Calculated properties

formula; symmetry; method; result
tetragonal Ir₂GaAl; No. 123; DFT (PBEsol); total magnetic moment 0.00 μB per formula unit
tetragonal BaCdSbF; No. 129; r2SCAN+rVV10; net magnetic moment 0.00 μB per formula unit
monoclinic RbCu₃O₂; No. 15; r2SCAN meta-GGA; total spin moment 0.00 μB per formula unit
ScWC2; R-3m; r2SCAN meta-GGA; total magnetic moment 0.00 μB/formula unit
tetragonal SiTe₃; No. 140; r2SCAN+rVV10; net magnetic moment 0.00 μB per formula unit
orthorhombic Y₂ZrN₃; No. 71; r2SCAN meta-GGA; net magnetic moment 0.00 μB/formula unit
Li3Sc3Ni2Sn3; Imm2; r2SCAN meta-GGA; total spin moment per formula unit 0.00 μB
trigonal RbTl₅O₃; No. 157; r2SCAN+rVV10; magnetic moment 0.00 μB/formula unit